DFT results

formula, symmetry, method, magnetic moment per formula unit [μB]
GaUCl6, C2/m, r2SCAN+rVV10, 0.00